First-principles data

- VTaMnO6 in P-31c: r2SCAN+U shifted to the HSE06 gap refractive index extrapolated to infinite wavelength 2.63, ε_∞ 6.92, refractive index at 589 nm 3.57, Δn(λ → ∞) 0.171, birefringence Δn at 589 nm 0.104, direct absorption edge (α = 1 μm⁻¹) 2.08 eV
- VSn2NaBr8 in P2/m: r2SCAN+U+rVV10 shifted to the HSE06 gap refractive index extrapolated to infinite wavelength 2.21, ε_∞ 4.87, refractive index at 589 nm 2.34, Δn(λ → ∞) 0.139, birefringence Δn at 589 nm 0.197, direct absorption edge (α = 1 μm⁻¹) 1.88 eV